1. FeRu (P63/mmc): r²SCAN (remark: not an altermagnet) spin polarisation of a current along its best direction 0.00 %, largest altermagnetic splitting 0.00 eV, mean altermagnetic splitting 0.000 eV
2. CsMo2Br7 (I4_1/amd): r²SCAN+U+rVV10 (remark: not an altermagnet) spin polarisation of a current along its best direction 0.00 %, largest altermagnetic splitting 0.00 eV, mean altermagnetic splitting 0.000 eV
3. NaLi2Ni(CO3)(PO4) (P2_1): r²SCAN+U (remark: not an altermagnet) spin polarisation of a current along its best direction 0.00 %, largest altermagnetic splitting 0.00 eV, mean altermagnetic splitting 0.000 eV